According to r2SCAN+rVV10, Sr2SnS4 [P2_1/c] has an E_f of -1.62 eV/atom.
At the HSE06 level, Ag3BiO4 [P1] (remark: doubtful: it includes the strain energy of another functional's geometry) shows an E_f of -0.15 eV/atom.
At the r2SCAN level, KZnAs [P4/nmm] shows an E_f of -0.56 eV/atom.
At the r2SCAN+D3(BJ) level, Ba3SiS2O3 [R3m] shows an E_f of -2.67 eV/atom.
According to HSE06, Rb3NbSe4 [I-43m] has an E_f of -1.23 eV/atom.
According to r2SCAN+rVV10, Sr5PbTe6 [C2/m] has an E_f of -1.77 eV/atom.
At the HSE06 level, Lu2WO6 [P2/c] shows an E_f of -3.08 eV/atom.
At the r2SCAN+rVV10 level, CTeO5 [P-1] shows an E_f of -1.12 eV/atom.
According to r2SCAN, Zr3GeB [Cmcm] has an E_f of -0.72 eV/atom.
According to HSE06, Pd4Co4Si3Ge [Pm] (remark: doubtful: it includes the strain energy of another functional's geometry) has an E_f of -0.47 eV/atom.
According to r2SCAN, LuBiO3 [R3c] has an E_f of -2.53 eV/atom.
At the r2SCAN level, InGa4P3As2 [R3m] shows an E_f of -0.45 eV/atom.